Simulation summary

formula	space group	theory	result
hexagonal KPbBi	No. 186	SevenNet-l3i5 (machine-learned potential)	unit cell volume 266.1 Å³; number of formula units Z 2; volume per atom 44.36 Å³
monoclinic PdTi2Te4	No. 12	r2SCAN	unit cell volume 343.1 Å³; number of atoms in the cell 14; volume per atom 24.51 Å³
monoclinic La4B2O5	No. 12	PBEsol	unit cell volume (Z = 2) 310.2 Å³
B20 CoSi	-	r2SCAN	unit cell volume 84.00 Å³; number of atoms in the cell 8
tetragonal Ba2NbVO6	No. 139	r2SCAN+U	unit cell volume 265.8 Å³; number of atoms in the cell 20
monoclinic ZrTi2N3	No. 10	PET-OMAD-S (machine-learned potential)	unit cell volume 122.2 Å³; number of atoms in the cell 12; volume per atom 10.18 Å³
cubic ScZrPtCu	No. 216	r2SCAN	unit cell volume 283.4 Å³; number of formula units Z 4; volume per atom 17.71 Å³
rhombohedral Al5GaN5P	No. 146	PBEsol	unit cell volume (hexagonal axes) 428.3 Å³; number of atoms in the cell 36; volume per atom 11.90 Å³
TaTiSiC3	P3m1	r2SCAN	unit cell volume (6 atoms) 74.97 Å³
rhombohedral HgZnSSe	No. 160	PBEsol	unit cell volume (hexagonal axes) 285.7 Å³; number of atoms in the cell 12
monoclinic PdIr3Ge2Si2	No. 6	PBE	unit cell volume (Z = 1) 123.3 Å³
Mo2SnC	P-6m2	PBEsol	unit cell volume 56.84 Å³; number of formula units Z 1
monoclinic Cs5HBr4	No. 12	PBEsol	unit cell volume 873.6 Å³; number of formula units Z 2; volume per atom 43.68 Å³
LaCu2O4	I41/a	HISS	unit cell volume 334.0 Å³; number of formula units Z 4
monoclinic Nd2TiVO6	No. 12	r2SCAN	unit cell volume (20 atoms) 239.2 Å³; volume per atom 11.96 Å³
zinc-blende GaP	F-43m	SevenNet-l3i5 (machine-learned potential)	unit cell volume 166.9 Å³; number of atoms in the cell 8; volume per atom 20.86 Å³
trigonal ZrSi7C4Ge4	No. 156	PBEsol	unit cell volume (16 atoms) 236.8 Å³; volume per atom 14.80 Å³
orthorhombic LuInO3	No. 73	HSE06	unit cell volume (Z = 16) 1086 Å³; volume per atom 13.57 Å³
rhombohedral CaNd3Te4	No. 166	r2SCAN	unit cell volume (hexagonal axes, 24 atoms) 779.0 Å³
dhcp La	-	HSEsol	unit cell volume 146.1 Å³; number of atoms in the cell 4; volume per atom 36.52 Å³
Cs4CaCr3I12	Im-3	r2SCAN+rVV10	unit cell volume (40 atoms) 1578 Å³
tetragonal LuHfOsB2	No. 127	r2SCAN	unit cell volume (20 atoms) 268.8 Å³
beta-Cu2HgI4	I-42m	r2SCAN+rVV10	unit cell volume 449.0 Å³; number of atoms in the cell 14
tetragonal SrC2	I4/mmm	rev-vdW-DF2	unit cell volume (6 atoms) 112.5 Å³
tetragonal BaSrBe4N4	No. 127	r2SCAN+rVV10	unit cell volume 501.2 Å³; number of formula units Z 4
monoclinic IrPdP6	No. 12	r2SCAN	unit cell volume (32 atoms) 531.8 Å³; volume per atom 16.62 Å³
hexagonal Fe6BGe2	No. 189	r2SCAN+rVV10	unit cell volume (Z = 1) 101.3 Å³
orthorhombic ThSiH	No. 63	r2SCAN	unit cell volume (Z = 4) 200.8 Å³
tetragonal HfNb4N	No. 129	r2SCAN	unit cell volume (12 atoms) 192.6 Å³
monoclinic CsRb5Au4I2	No. 5	r2SCAN+D3(BJ)-ATM+SOC	unit cell volume (24 atoms) 1076 Å³
monoclinic Pb4Zr3TiO12	No. 6	r2SCAN	unit cell volume (20 atoms) 284.2 Å³
tetragonal Ga4SnSb2Te	No. 121	PET-OMAD-S (machine-learned potential)	unit cell volume (Z = 2) 462.8 Å³